RuV₂O₆ (P2₁/c, no. 14) / r2SCAN+U+rVV10 / cell volume: 181.3 Å³ / number of atoms in the cell: 18
Zr₄C₂O (C2/m, no. 12) / DFT-r2SCAN / unit cell volume (Z = 2): 203.6 Å³
Ge₃Te₂Se (P3̄m1, no. 164) / r2SCAN+rVV10 / volume of the conventional unit cell: 147.5 Å³ / number of formula units Z: 1
Cu₂FeO₃ (Pc, no. 7) / PBE+U / conventional cell volume: 260.6 Å³ / number of formula units Z: 4 / volume per atom: 10.86 Å³